DFT results

ZrNbN2 (Pmmn) by DFT-LDA → conventional cell volume (8 atoms) 86.54 Å³, volume per atom 10.82 Å³
InGa5Sb4As2 (P1) by GGA-PBEsol → conventional cell volume (12 atoms) 328.9 Å³
Si2N2O (Cmc21) by GGA-PBEsol → conventional cell volume 239.8 Å³, number of atoms in the cell 20
Sc4Ga3N7 (R3m) by PET-OMat-S (machine-learned potential) → conventional cell volume (hexagonal axes, 42 atoms) 453.3 Å³